First-principles data

Crystal  Space group  System  Theory  Result
ZnAu₂F₈ (zinc gold fluoride)  P2₁/c, monoclinic  substitutional Cl on the F site (ClF), Wyckoff site 4e at 0.44, 0.7, 0.28, growth conditions giving the lowest defect formation energy  r2SCAN with HSE06 band edges  formation energy with Fermi level at valence band top (charge 0) 1.11 eV
CsAuSe₂S  C2/c, monoclinic  -  r2SCAN + spin-orbit coupling  valence spin splitting 0.00 meV; valence spin splitting coefficient α 0.00 eV Å; conduction spin splitting 0.00 meV; conduction spin splitting coefficient α 0.00 eV Å
Sc6Al2CO  Fm-3m  -  SevenNet-0 (machine-learned potential)  formation energy -1.15 eV per atom
Rb₂NpF₆ (rubidium neptunium fluoride)  P3̄1m, trigonal  -  r²SCAN  nearest neighbours (Np–F) 2.18 Å; nearest neighbours (Rb–F) 2.80 Å
lead(II) selenide (PbSe)  Cmcm, orthorhombic  H interstitial defect (Hᵢ)  r2SCAN+rVV10, against HSE06's band edges  defect's deepest level, from the nearer band edge 0.25 eV; defect's donor level, below the conduction-band bottom 0.25 eV; defect's acceptor level, above the valence-band top 1.07 eV; formation energy of interstitial H⁺ at the valence-band top 0.77 eV
SrLaCuGe₃ (strontium lanthanum copper germanide)  Fmmm, orthorhombic  -  r²SCAN  resistivity times mean free path along worst axis 55.4 ×10⁻¹⁶ Ω m²
CoCrS₂ (cobalt chromium sulfide)  P4̄m2, tetragonal  600 K  r2SCAN+rVV10  median speed (heat carriers along the best direction) 3.0 km/s; median lifetime (heat carriers along the best direction) 15 ps
Sc₄AgZnAl₂ intermetallic  R3̄m, rhombohedral  -  r²SCAN  interband ε2 (0.5 eV) 53; interband ε2 (0.75 eV) 14; interband ε2 (1 eV) 14; interband ε2 (1.25 eV) 21; interband ε2 (1.5 eV) 27; interband ε2 (2 eV) 18
YInGa₂S₆ (yttrium indium gallium sulfide)  C2/c, monoclinic  -  r²SCAN  field gradient Vzz (Y) 2.95 ×10²¹ V/m²; field gradient's asymmetry (Y) 0.02; field gradient Vzz (In) -12.4 ×10²¹ V/m²; field gradient's asymmetry (In) 0.31; quadrupole coupling size (In) 231 MHz; highest NQR line (In) 38.2 MHz
InGaIrO₆ (indium gallium iridium oxide)  P3̄1c, trigonal  300 K  r²SCAN  frequency below which heat is carried in 100 nm grains (50%) 81 cm-1; frequency below which heat is carried in 100 nm grains (90%) 174 cm-1
CsCuHgS₂ (cesium copper mercury sulfide)  P2/c, monoclinic  -  r2SCAN+rVV10  nearest neighbours (Cu–S) 2.14 Å; nearest neighbours (Hg–S) 2.55 Å; nearest neighbours (Cs–S) 3.48 Å
HfTaWMo intermetallic  Pmmm, orthorhombic  -  HSE06  bulk modulus 212 GPa